DFT results

PBE run on cubic barium metastannate (Pm-3m, cubic) finished: cell volume V (Z = 1) = 75.27 Å³
TM run on Mn2CoSn (F-43m) finished: cell volume V (Z = 4) = 222.0 Å³, volume per atom = 13.87 Å³
PBE run on K2ClBr (R-3m, rhombohedral) finished: cell volume V (hexagonal axes) = 415.6 Å³, number of formula units Z = 3
PET-MAD-S 1.6 (machine-learned potential) run on B4PAsBiSb (Pm, monoclinic) finished: cell volume V = 253.8 Å³, number of formula units Z = 2
r²SCAN+SOC run on AuSc2Mg (Fm-3m, cubic) finished: cell volume V (16 atoms) = 325.9 Å³
r2SCAN run on BiAgCs4 (C2/c, monoclinic) finished: cell volume V = 1276 Å³, number of atoms in the cell = 24
r2SCAN run on Sn2Sb2Te5 (P-3m1) finished: cell volume V = 300.4 Å³, number of formula units Z = 1
HSE06 run on rocksalt gallium monotelluride finished: cell volume V = 200.2 Å³, number of formula units Z = 4, volume per atom = 25.03 Å³
rVV10 run on α-cobalt metal (P63/mmc, hexagonal) finished: cell volume V (2 atoms) = 21.98 Å³
TM run on RbBr3 (R-3m) finished: cell volume V (hexagonal axes) = 614.3 Å³, number of atoms in the cell = 12
PET-OMAD-S (machine-learned potential) run on TiHfBa2O6 (P4/mmm, tetragonal) (remark: doubtful: the cells may differ in a second way, such as a distortion that only some of them made, so their differences needn't come from the stated change) finished: cell volume V (10 atoms) = 134.2 Å³
MACE-MPA-0+D3(BJ) (machine-learned potential) run on chalcopyrite copper gallium ditelluride (I-42d, tetragonal) finished: cell volume V = 433.9 Å³, number of formula units Z = 4
r2SCAN run on TaLaCa2O6 (R-3, rhombohedral) finished: cell volume V (hexagonal axes) = 433.6 Å³, number of atoms in the cell = 30, volume per atom = 14.45 Å³
optB88-vdW run on Al3InAu2 (P-4m2, tetragonal) finished: cell volume V (6 atoms) = 119.9 Å³
r2SCAN run on Ga2Cu3NiHf2 (P3m1, trigonal) finished: cell volume V = 117.3 Å³, number of formula units Z = 1
RPBE run on zinc-blende AlP (F-43m) finished: cell volume V = 170.4 Å³, number of atoms in the cell = 8, volume per atom = 21.30 Å³
r²SCAN+D3(BJ)-ATM run on Al2GaP3 (P3m1, trigonal) finished: cell volume V (Z = 1) = 121.5 Å³, volume per atom = 20.26 Å³
PBEsol run on GaIn4As3Sb2 (Imm2, orthorhombic) finished: cell volume V = 473.5 Å³, number of atoms in the cell = 20
LDA run on CoTi2 (I4/mcm, tetragonal) finished: cell volume V = 166.2 Å³, number of atoms in the cell = 12
LDA run on BP (Fmm2) finished: cell volume V = 128.0 Å³, number of atoms in the cell = 8
r2SCAN run on Cu2BeS2 (I4/mmm, tetragonal) finished: cell volume V = 144.5 Å³, number of formula units Z = 2
r2SCAN run on Bi3AuIn2 (Cm, monoclinic) finished: cell volume V (12 atoms) = 342.2 Å³
r2SCAN run on Ni10Co13B6 (Fm-3m, cubic) finished: cell volume V (116 atoms) = 1115 Å³
HSE12 run on AlZrSc (I4mm, tetragonal) finished: cell volume V = 125.8 Å³, number of formula units Z = 2
SevenNet-l3i5 (machine-learned potential) run on Li2TaNbS6 (R3) finished: cell volume V (hexagonal axes, 30 atoms) = 583.5 Å³
LDA run on Tl4HClBr2 (P2/m) finished: cell volume V = 221.1 Å³, number of atoms in the cell = 8
r2SCAN run on PdPtNi2V2 (Pmm2, orthorhombic) finished: cell volume V (Z = 1) = 76.52 Å³
r²SCAN+rVV10 run on Yb2MgSe4 (Fd-3m) finished: cell volume V = 1512 Å³, number of atoms in the cell = 56
PBE run on SnHfSiGeO8 (Cmm2, orthorhombic) finished: cell volume V (24 atoms) = 258.4 Å³
PBE run on ZrHfSi2S2 (Imma, orthorhombic) finished: cell volume V = 407.1 Å³, number of formula units Z = 4
EAM (force field) run on Al3CuPt (P3m1, trigonal) (remark: doubtful: it relaxed to a cell whose proportions differ from the given one's by over 8%) finished: cell volume V (5 atoms) = 78.94 Å³
HSE06 run on CrP2 (chromium diphosphide) (P63/mmc, hexagonal) finished: cell volume V (Z = 2) = 83.23 Å³